formula  symmetry  case  functional  remark  result
cubic Sr2NiIrO6  -  -  HSE  -  largest unsigned sphere-projected magnetic moment among nickel sites 1.74 μ_B; largest unsigned sphere-projected magnetic moment among iridium sites 1.25 μ_B; largest unsigned sphere-projected magnetic moment among oxygen sites 0.21 μ_B
LiMo2SbO8  C2/c  (20-1) surface, ending in O over half a plane of Sb and 2 O, from the bulk band edges  HSE  -  conduction band minimum below the vacuum level 4.78 eV
C15 ZrFe2  Fd-3m, cubic  -  revPBE+D3  -  second-order elastic constant C33 247 GPa; second-order elastic constant C44 92.4 GPa; second-order elastic constant C66 92.4 GPa
K2SrCdSb2  P-4m2, tetragonal  -  LDA  doubtful  hole eff. mass (directional harmonic avg.) 0.262 m0
TiIrPd  Cmcm, orthorhombic  -  r²SCAN  -  volume per atom 14.7 A^3/atom
C6H14N8NiO2  P21/c, monoclinic  -  r2SCAN+rVV10  -  3d-projected electron count per Ni site in the occupied bands 8.5; DOS-weighted average of E − E_VBM over occupied Ni 3d states -1.43 eV; 2p-projected electron count per C site in the occupied bands 2.7; DOS-weighted average of E − E_VBM over occupied C 2p states -6.26 eV; 2p-projected electron count per O site in the occupied bands 4.4; DOS-weighted average of E − E_VBM over occupied O 2p states -4.20 eV
MgSn  C2/m, monoclinic  -  r²SCAN  -  avg. Bader vol. (Mg) 7.8 Å3; avg. Bader vol. (Sn) 39.9 Å3
TiNb2S6  P-3m1, trigonal  -  PBEsol with the coupling to phonons  -  Sommerfeld coefficient 27.15 mJ/(mol K²)
ordered CaMg1.5Zn0.5  P63/mmc, hexagonal  -  r²SCAN  -  nearest-neighbour bond length d(Mg–Zn) 2.95 Å; nearest-neighbour bond length d(Ca–Mg) 3.45 Å
Ba4Cu3Ge20 clathrate  -  -  r²SCAN  -  B0 65 GPa
BaMgZnSi2  I-4m2, tetragonal  -  r²SCAN  -  second-order elastic constant C11 113 GPa; second-order elastic constant C12 32.0 GPa; second-order elastic constant C13 34.4 GPa; second-order elastic constant C33 103 GPa; second-order elastic constant C44 53.6 GPa; second-order elastic constant C66 45.7 GPa
K2Cu3(SeO3)4  P-1, triclinic  -  r2SCAN shifted to the HSE06 gap  -  long-wavelength index of refraction 1.83; ion-clamped dielectric constant 3.37; refractive index n (λ = 589 nm) 1.88; optical anisotropy Δn in the long-wavelength limit 0.142; Δn(589 nm) 0.169; Abbe number (νd) 27
CaNaAuGeS4  C2, monoclinic  -4.5% biaxial strain in the (010) plane  GGA-PBEsol  doubtful: two programs disagree under PBEsol  E_strain 25.27 meV/atom
YPu5P6  C2/m, monoclinic  -  r²SCAN  -  nearest-neighbour bond length d(Pu–P) 2.85 Å; nearest-neighbour bond length d(Y–P) 2.86 Å
K(110) on Sc-ended ScB2(0001) (aluminium diboride structure)  -  -  r2SCAN+rVV10  -  work of separation 0.86 J/m2; work of adhesion Wad (at most 2γ_metal) 0.26 J/m2; contact angle 0 °; interfacial separation 3.54 Å
Rb2ZnO2  Ibam, orthorhombic  -  HSE  -  theoretical VBM–CBM gap 3.57 eV
eulytine (bismuth orthosilicate)  -  -  r2SCAN+rVV10  -  formation energy from the elements -2.23 eV/atom
Sc5In2Si2  Cmce, orthorhombic  -  r²SCAN  -  plasma frequency ωp 2.37 eV; Fermi velocity vF (rms) 2.28 ×10⁵ m/s; resistivity–mean free path product (ρλ) 22.9 ×10⁻¹⁶ Ω m²; lowest Drude plasma frequency 1.47 eV; ħω_p (max) 2.83 eV; figure of merit ρλ along the optimal transport axis 18.5 ×10⁻¹⁶ Ω m²
Hf2TiPt3Zn3  Cmcm  -  r²SCAN  -  G 57 GPa; E-modulus 155 GPa
C5H6N2  P212121, orthorhombic  -  r2SCAN+rVV10  -  second-order elastic constant C44 6.7 GPa; second-order elastic constant C55 4.2 GPa; second-order elastic constant C66 8.3 GPa
Sc2Cr2O7  C2/m, monoclinic  -  r2SCAN+U shifted to the HSE06 gap  -  principal index of refraction at λ = 589 nm with vibration direction 27° from c 2.09; refractive index at 589 nm in a direction 12° from the b axis 2.13; n (λ = 589 nm, E at 15° to a) 2.25
Y3Pt7Si4  C2/m, monoclinic  -  r²SCAN  -  4d-projected electron count per Y site in the occupied bands 2.2; occupied Y 4d band center relative to the Fermi level -3.37 eV; 5d-projected electron count per Pt site in the occupied bands 9.0; occupied Pt 5d band center relative to the Fermi level -4.08 eV; 3p-projected electron count per Si site in the occupied bands 2.9; occupied Si 3p band center relative to the Fermi level -4.36 eV
Y2BeO4  Pnma, orthorhombic  -  r²SCAN  -  formation energy from the elements -3.59 eV/atom
LaYW2C3  Cm, monoclinic  -  r²SCAN  -  avg. Bader vol. (La) 20.1 Å3; avg. Bader vol. (Y) 14.8 Å3; avg. Bader vol. (W) 17.3 Å3; avg. Bader vol. (C) 13.5 Å3